Computed values

* Cu2AuBiSe4 in I-42m: r²SCAN unit cell volume (16 atoms) 396.1 Å³, volume per atom 24.76 Å³
* Ti2PTe2 in R-3m: r²SCAN+rVV10 unit cell volume (hexagonal axes, 15 atoms) 331.8 Å³
* Mn in R-3m: GGA-PBEsol unit cell volume (hexagonal axes, 9 atoms) 92.94 Å³
* CuMg2V2O8 in P21/c: r²SCAN unit cell volume (Z = 2) 287.3 Å³
* Nd3Ga3Ge2O10S3 in P-62c: rev-vdW-DF2 unit cell volume 647.6 Å³, number of atoms in the cell 42
* Rb3Ti3O(PO4)3(P2O7) in Pca21: revPBE unit cell volume (Z = 4) 1840 Å³
* GeS2 in P42/nmc: r²SCAN+D4 unit cell volume 134.1 Å³, number of formula units Z 2, volume per atom 22.35 Å³
* SnSi4CGe4 in P1: PET-MAD-S 1.6 (machine-learned potential) unit cell volume 196.8 Å³, number of formula units Z 1, volume per atom 19.68 Å³